First-principles data

r²SCAN gives the hexagonal Pb3NiEr5 (10-11) surface (P6_3/mcm, No. 193) (top layer a half-occupied layer of Er2Ni, then Pb) an outer atoms move out from slab middle (Er) of -0.38 Å and an outer atoms move out from slab middle (Ni) of -0.10 Å.

r²SCAN gives the chalcopyrite BeSiAs2 (110) surface (I-42d, No. 122) (top layer BeSiAs2, then BeSiAs2) an outer atoms move out from slab middle (Be) of -0.43 Å and an outer atoms move out from slab middle (Si) of -0.42 Å.

r2SCAN+U gives the orthorhombic VPO4 (112) surface (Cmcm, No. 63) (top layer O, then O) an outer atoms move out from slab middle (O) of -0.40 Å.